First-principles data

MACE-MPA-0 (machine-learned potential) run on Ag2FeSiS4 in Fmm2 finished: volume of the conventional unit cell = 676.6 Å³, number of atoms in the cell = 32
rev-vdW-DF2 run on RbCsCaH4 in I4mm finished: cell volume V (Z = 2) = 306.4 Å³